* GdBiO4 (P21/c): DFT (r2SCAN) modulus of elasticity in shear 58.5 GPa, Young modulus 152 GPa, Poisson coefficient 0.30, ρ_calc 8.64 g/cc, hydrostatic bulk modulus 125 GPa, universal anisotropic index 0.78
* monoclinic SrAl2O4, 600 K: DFT (r2SCAN) percentage ratio of third-order to harmonic forces under classical thermal sampling 21, % of heat-carrying phonon scattering from 4ph processes 16, coherence contribution to lattice thermal conductivity in percent 45
* BaPdO3 (P63mc), ε_[11-20] = -1.2%, uniaxial: hybrid DFT (HSE06) calculated band gap E_g 3.30 eV
* Ti2CSb (P63/mmc): DFT-PBEsol modulus of elasticity in shear 61 GPa, Young modulus 162 GPa